Computed values

formula	symmetry	system	theory	enthalpy of solution of Pd [eV]	enthalpy of solution of Pd at saturation [eV]	change in crystal volume on incorporating a single palladium impurity [Å³]
ScZr5N4	No. 12	dilute Pd dopant	r2SCAN	1.48	2.83	-2.4